Rb3SbTe4 (space group I-43m) was studied in PBEsol, where its hole effective mass mh* harmonically averaged over directions equals 1.048 m₀, its elastic stiffness coefficient c11 equals 22.05 GPa, its elastic stiffness coefficient c12 equals 5.71 GPa, its elastic stiffness coefficient c44 equals 0.08 GPa and its VRH shear modulus G equals 5.02 GPa. Within B3LYP, Heusler MnRh2Ge is found to have a cell volume per atom of 14.4 A^3/atom. AlBiBaSe4 (space group P21/m) was studied in r2SCAN shifted to the HSE06 gap+SOC, where its theoretical absorption onset relative to the band gap equals 0.10 eV, its direct absorption edge (α = 10 μm⁻¹) equals 2.05 eV, its direct contribution to the absorption coefficient at 589 nm equals 11 per μm and its ideal solar cell efficiency for a 0.5 μm thick absorber with direct absorption only equals 25.2 %. Ce_Y in yttrium thiophosphate (YPS4) (space group I41/acd) (8b (0 0.25 0.12), allowed μi giving the lowest defect E_form) was studied in r2SCAN with HSE06 band edges, where its defect formation enthalpy with the Fermi energy at midgap equals 0.21 eV. Within r2SCAN, FeLaC2 (space group Cc) is found to have a maximum spin polarization of the current over all directions of 29 %, a maximal altermagnetic spin-splitting energy of 0.77 eV, a mean altermagnetic band splitting of 0.176 eV and an E(lowest non-altermagnetic order) − E(lowest altermagnetic order) of 4.2 meV per magnetic atom. Within r2SCAN, SnPd2Ni2Si (space group P4mm) is found to have a Drude plasma frequency of 3.34 eV, an rms Fermi velocity ⟨v_F²⟩^(1/2) of 5.79 ×10⁵ m/s, a figure of merit ρ0λ of 27.9 ×10⁻¹⁶ Ω m², a min. plasma freq. of 3.22 eV, a largest principal value of ωp of 3.40 eV and a resistivity–mean free path product along the best axis of 26.4 ×10⁻¹⁶ Ω m². Within r2SCAN+rVV10, Si0.81Al0.12Y0.07O0.487N0.945 glass (remark: a learned potential made the glass; this method failed its lab check; its conductivities tend to be low) is found to have an AF thermal conductivity at 300 K of 1.15 W m-1 K-1 and a thermal diffusivity (300 K) of 0.562 mm²/s. Al3PtWTi (space group Amm2) (-2% uniaxial deformation along [010]) was studied in PBEsol+DMFT, where its largest screened d-shell local moment in the paramagnetic phase equals 0.086 μB, its max. instantaneous d moment equals 1.602 μB and its QP mass enhancement equals 1.079. Sm2Zn6Ge3 (space group P-62m) was studied in r2SCAN, where its electronic DOS at the Fermi energy equals 0.13 per eV per atom. Ni_Al in zinc-blende aluminum phosphide (space group F-43m) was studied in the study of a defect (r2SCAN, along one configuration coordinate), where its FWHM of the defect emission band at 300 K equals 0.25 eV and its defect Huang-Rhys factor S equals 5.3. BeCuCo (space group P4/mmm) (double counting: fixed, bands: r2scan, kelvin: 600) was studied in r2SCAN+DMFT at 600 K with a fixed double counting, paramagnetic, where its PM-state E_gap (DMFT) equals 0.0 eV, its mass renormalisation factor within DMFT equals 1.41, its linear specific-heat coefficient γ (DMFT, per f.u.) equals 5.8 mJ/(mol K²), its maximum persistent local magnetic moment along one axis in the paramagnetic state (DMFT) equals 0.22 μB and its maximum instantaneous local moment along a single axis (DMFT) equals 1.32 μB. BaAg2In3 (space group Cmcm) was studied in r2SCAN, where its cell volume per atom equals 26.2 A^3/atom. Within r2SCAN, η2-AlCu (space group C2/m) is found to have an electron-phonon coupling strength of 0.20, a percentage of the electron-phonon coupling constant λ from the three lowest branches of 14 %, a superconducting Tc of 0.00 K, an anisotropic Tc of 0.00 K, a phonon-enhanced Sommerfeld coefficient of 1.1 mJ/(K² mol of formula units) and a total DOS at the Fermi level (both spins) of 0.19 per eV per atom. I-42d AgAlSe2(101) on a Pbam PbZrO3(001) substrate was studied in r2SCAN+rVV10, where its work of separation per unit area equals 1.37 J m⁻², its shortest nearest-neighbor distance across the interface equals 1.76 angstrom and its interface dipole (ID) equals 2.03 eV. GaCuU (11-20) (space group P63/mmc) (6.9 Å slab) was studied in PBEsol, where its mean distance to the closest neighbouring atom equals 2.662 angstrom, its film thickness t from the outermost nuclear positions equals 4.731 angstrom and its minimum interatomic distance equals 2.592 angstrom. Within r2SCAN+rVV10, Sr4SnTe5 (space group I4) is found to have an electron density-of-states effective mass of 3.0 m₀, an effective density of states at the conduction band edge at 300 K of 1.3e+20 per cm³, a splitting between the lowest and second-lowest conduction bands of 0.53 eV, a hole effective mass of 0.54 m₀, a density of states effective mass of holes of 2.4 m₀ and a valence band effective density of states Nv at 300 K of 9.5e+19 per cm³. AlCo2ZrSc (011) (space group Imm2) (ZrCo termination above Al) was studied in r2SCAN, where its work function equals 3.64 eV. Within LDA, ZnLi2Ba3 (space group P4/mmm) is found to have a theoretical energy band gap of 0.00 eV. Im-3m Mo(110) on a P21/c SrBiO3(10-1) substrate was studied in r2SCAN+rVV10 (remark: this method failed a lab check: work of separation), where its work of separation per unit area equals 3.53 J m⁻². Within r2SCAN with HSE06 band edges, O_i in CuLiO (space group I4/mmm) (in the growth environment that most promotes this defect) is found to have a defect formation energy ΔHD,q (q = -1, EF = EV) of 2.24 eV and a defect formation energy ΔHD,q (q = -2, EF = EV) of 4.42 eV. the interface between Ir(001) and Ta2O5(100) was studied in r2SCAN+rVV10 (remark: this method failed a lab check: a work of adhesion's change between two substrates), where its interface separation energy equals 1.68 J m⁻², its interfacial work of adhesion (bounded above by 2γ of the metal) equals 1.68 J m⁻² and its wetting angle equals 122 °. Within r2SCAN+D3(BJ), CrCa2O3Br (space group P4/nmm) (remark: not the ground state; doubtful) is found to have an effective mass of electrons of 2.03 m₀. In8PdSr2 (space group P4/mmm) was studied in r2SCAN, where its formation energy from the elements equals -0.43 eV atom⁻¹. The (100) surface of Sc2FeRh5B2 (space group P4/mbm) (ending in half a plane of Sc over B) was studied in r2SCAN, where its work function equals 3.59 eV. La4Fe3Ru (space group R-3m) was studied in r2SCAN, where its ρ equals 6.19 g cm⁻³, its signed distance to the hull of all other phases (positive above) equals 210 meV atom⁻¹, its E_coh equals 4.44 eV atom⁻¹ and its DOS at the Fermi level equals 0.90 per eV per atom. W3Fe5Ca8O24 (space group P-1) was studied in r2SCAN+U, where its total spin moment (SOC included) equals 13.99 μB per formula unit. AlAgZr6 (space group I4/mmm) was studied in r2SCAN, where its K0 equals 96 GPa. Within M06-SX, VLa2ZnO6 (space group R-3) is found to have a net magnetization of 0.10 Bohr magnetons per atom. EuCa3Br8 (space group R-3m) was studied in r2SCAN+rVV10, where its μ_Eu equals 6.88 μB. Within r2SCAN, CaScGaS4 (space group Imma) is found to have a root mean square displacement (RMSD) of Ga along the crystallographic a axis at 298 K of 0.091 angstrom, an rms displacement of Ga along the b axis at 298 K of 0.082 angstrom, a Ga c-axis RMS displacement at 298 K of 0.085 angstrom, a root mean square displacement (RMSD) of S along the crystallographic a axis at 298 K of 0.095 angstrom, an rms displacement of S along the b axis at 298 K of 0.088 angstrom and a S c-axis RMS displacement at 298 K of 0.090 angstrom. TlPuI4 (space group C2/m) was studied in r2SCAN+rVV10, where its cell volume per atom equals 44.4 A^3/atom. Al2Co2Si (space group P-3m1) (+2% strain along [0001], no Poisson relaxation) was studied in HSE06, where its theoretical energy band gap equals 0.00 eV.